Simulation summary

We ran r2SCAN+SOC on Al₆HfV (P4/mmm, #123) and found that its density of states within about 0.2 eV of the Fermi level is 0.272 states/eV per atom.
We ran PBEsol on IrAgNi2Al4 (I4mm) and found that its density of states within about 0.2 eV of the Fermi level is 0.425 states/eV per atom, its shear modulus (Hill average) is 55.29 GPa, its Young's modulus (Hill average) is 149.3 GPa, its elastic constant C11 is 269.6 GPa, its elastic constant C12 is 81.40 GPa and its elastic constant C13 is 147.8 GPa.
When Rh₂SiTi (I4/mmm, #139) is calculated with rVV10, the density of states within about 0.2 eV of the Fermi level is 0.510 states/eV per atom and the mean Fermi velocity is 2.733 10⁵ m/s.
When La₄Li₃Rh (Pmm2, #25) (on the lattice of La4RhCu3) is calculated with vdW-DF-cx, the density of states within about 0.2 eV of the Fermi level is 0.985 states/eV per atom.
We ran r2SCAN on Cd₃S₃SnTe (Amm2, #38) and found that its density of states within about 0.2 eV of the Fermi level is 0.114 states/eV per atom.
When MoPdZr₄ (P4/mmm, #123) is calculated with HSE06, the density of states within about 0.2 eV of the Fermi level is 0.994 states/eV per atom.
We ran HSE06 on AgAlMo₅Ti (Pmm2, #25) and found that its density of states within about 0.2 eV of the Fermi level is 0.634 states/eV per atom.
When Ca₂GePSn₂ (P4mm, #99) is calculated with LAK, the density of states within about 0.2 eV of the Fermi level is 0.330 states/eV per atom.